DFT results

Task: estimate the HSE06 + SOC result for mobile electrons in mercury cadmium telluride HgCd2Te3 (Cmc2_1).
Answer: Seebeck coefficient at 300 K (doping 1e+18 per cm³) -164 μV/K and Seebeck coefficient at 300 K (doping 1e+19 per cm³) -51 μV/K

Task: estimate the r2SCAN + SOC result for holes in chalcopyrite BeSiAs2 (I-42d).
Answer: Seebeck coefficient at 300 K (doping 1e+18 per cm³) 447 μV/K, Seebeck coefficient at 300 K (doping 1e+19 per cm³) 256 μV/K, Seebeck coefficient at 300 K (doping 1e+20 per cm³) 110 μV/K and Seebeck coefficient at 300 K (doping 1e+21 per cm³) 39 μV/K

Q: What does HSE06 + SOC give for electrons in KZn4P3 (R-3m)?
A: The Seebeck coefficient at 300 K (doping 1e+18 per cm³) is -583 μV/K, the Seebeck coefficient at 300 K (doping 1e+19 per cm³) is -386 μV/K, the Seebeck coefficient at 300 K (doping 1e+20 per cm³) is -194 μV/K and the Seebeck coefficient at 300 K (doping 1e+21 per cm³) is -36 μV/K.

Q: What does r2SCAN + SOC give for mobile electrons in barium cadmium diphosphate (P-1)?
A: The Seebeck coefficient at 300 K (doping 1e+18 per cm³) is -422 μV/K, the Seebeck coefficient at 300 K (doping 1e+19 per cm³) is -230 μV/K and the Seebeck coefficient at 300 K (doping 1e+20 per cm³) is -79 μV/K.

Task: estimate the HSE06 + SOC result for p-type transport in tetragonal zircon bismuth orthovanadate (I4_1/amd).
Answer: Seebeck coefficient at 300 K (doping 1e+18 per cm³) 544 μV/K, Seebeck coefficient at 300 K (doping 1e+19 per cm³) 348 μV/K, Seebeck coefficient at 300 K (doping 1e+20 per cm³) 166 μV/K and Seebeck coefficient at 300 K (doping 1e+21 per cm³) 57 μV/K

Q: What does HSE06 + SOC give for mobile electrons in strontium bismuth aluminum sulfide Sr2BiAlS5 (Cmc2_1)?
A: The Seebeck coefficient at 300 K (doping 1e+18 per cm³) is -556 μV/K, the Seebeck coefficient at 300 K (doping 1e+19 per cm³) is -359 μV/K, the Seebeck coefficient at 300 K (doping 1e+20 per cm³) is -173 μV/K and the Seebeck coefficient at 300 K (doping 1e+21 per cm³) is -34 μV/K.

Q: What does HSE06 + SOC give for electrons in HfTi2Ni2Pd2As4 (Pm)?
A: The Seebeck coefficient at 300 K (doping 1e+18 per cm³) is -14 μV/K, the Seebeck coefficient at 300 K (doping 1e+19 per cm³) is -15 μV/K, the Seebeck coefficient at 300 K (doping 1e+20 per cm³) is -21 μV/K and the Seebeck coefficient at 300 K (doping 1e+21 per cm³) is -35 μV/K.

Q: What does r2SCAN + SOC give for mobile electrons in BaZnSbF (P4/nmm) (remark: The undoped crystal's own electrons and holes change the coefficient by 10 μV/K or more up to 10²⁰ per cm³ at 300 K, up to 10²⁰ at 600 K and up to 10²⁰ at 900 K, and the second set's often at heavier doping and lower temperature too. Those values, of which some even have their sign reversed, hang on the overlap, and on giving electrons and holes the same relaxation time. r2SCAN can close a real gap)?
A: The Seebeck coefficient at 300 K (doping 1e+18 per cm³) is -8 μV/K, the Seebeck coefficient at 300 K (doping 1e+19 per cm³) is -13 μV/K and the Seebeck coefficient at 300 K (doping 1e+20 per cm³) is -31 μV/K.